Simulation summary

formula  space group  functional  result
Ga4Ge3P4Si  #8  HSE06  volume of the conventional unit cell 505.0 Å³; number of formula units Z 2; volume per atom 21.04 Å³
ordered In0.625Ga0.25Al0.125N  #156  GFN1-xTB (tight binding)  volume of the conventional unit cell (16 atoms) 248.0 Å³; volume per atom 15.50 Å³
InTi3  #123  SG4  volume of the conventional unit cell 70.67 Å³; number of formula units Z 1
hexagonal GePd2  -  r²SCAN-L  volume of the conventional unit cell (9 atoms) 138.5 Å³